Computed values

| Crystal | Space group | System | Method | Remark | Result |
|---|---|---|---|---|---|
| LiMgFeO3 | Imm2 | - | hybrid DFT (HSE06) | - | largest local spin magnetic moment μ_spin 4.164 Bohr magnetons |
| tetragonal Li2MnCl4 | I-42m, No. 121 | - | SOGGA | - | largest local spin magnetic moment μ_spin 4.331 Bohr magnetons; magnetocrystalline anisotropy energy (positive for an easy axis) -0.002 meV/atom; MCA energy density (+ easy axis, − easy plane) -0.017 MJ/m³; orbital magnetic moment of the most magnetic element 0.003 Bohr magnetons |
| BaCr2O5 | Pmmn | +1.5% uniaxial strain along [001] | HISS | doubtful: the result may have an error that comes from the set-up or the analysis | largest local spin magnetic moment μ_spin 1.657 Bohr magnetons |
| rhombohedral PbBi3Fe3TiO12 | R3, No. 146 | - | DFT (PBEsol) | - | largest local spin magnetic moment μ_spin 3.624 Bohr magnetons |
| monoclinic YNiF5 | C2/c, No. 15 | (100) face, film thickness 8.1 Å | r²SCAN+rVV10 | not the ground state | largest local spin magnetic moment μ_spin 1.738 Bohr magnetons |
| orthorhombic Ti3VO8 | Immm, No. 71 | biaxial ε∥ = +0.75%, (100) plane | DFT (r2SCAN) | - | largest local spin magnetic moment μ_spin 0.970 Bohr magnetons; strain energy 1.199 meV/atom; average in-plane stress (tensile positive) 2.795 GPa |
| monoclinic ScAlNb2O8 | Cm, No. 8 | neutral native Nb interstitial, 36-atom simulation cell | DFT (r2SCAN) | doubtful: the result may have an error that comes from the set-up or the analysis | largest local spin magnetic moment μ_spin 0.336 Bohr magnetons |
| cubic Cs2LiFeCl6 | Fm-3m, No. 225 | (110) face, film thickness 7.1 Å | r²SCAN+rVV10 | not the ground state | largest local spin magnetic moment μ_spin 4.007 Bohr magnetons |